1. Sc-Rh-Pd-Ga compound Sc₄RhPd₂Ga (R3̄m): MACE-MPA-0 (machine-learned potential) cell volume (hexagonal axes) 433.6 Å³, number of atoms in the cell 24, volume per atom 18.07 Å³
2. lanthanum gold aluminum selenide La₂AuAlSe₅ (Cmc2₁): r2SCAN+rVV10 unit cell volume (36 atoms) 895.3 Å³
3. LaGaGeO₅ (Pbam): DFT-r2SCAN unit-cell volume 382.7 Å³, number of atoms in the cell 32, volume per atom 11.96 Å³
4. Sn₂SF₂ (I4/mmm): r2SCAN+rVV10 cell volume (10 atoms) 180.2 Å³